First-principles data

Crystal	Space group	Functional	Result
orthorhombic SnCs2Te4	Pnma, orthorhombic	r2SCAN+rVV10	mean Cs Bader volume 39.8 Å³; mean Sn Bader volume 25.3 Å³; mean Te Bader volume 46.4 Å³
orthorhombic CeBa3Se7	Imm2, orthorhombic	r2SCAN+rVV10	mean Ba Bader volume 27.2 Å³; mean Ce Bader volume 19.1 Å³; mean Se Bader volume 34.1 Å³
orthorhombic Ga2IrSc6	Immm, orthorhombic	DFT (r2SCAN)	mean Sc Bader volume 14.9 Å³; mean Ir Bader volume 39.9 Å³; mean Ga Bader volume 27.2 Å³
Hf3PdAl3Ge2	P-62m	DFT (r2SCAN)	mean Hf Bader volume 15.3 Å³; mean Pd Bader volume 28.1 Å³; mean Al Bader volume 9.4 Å³; mean Ge Bader volume 25.8 Å³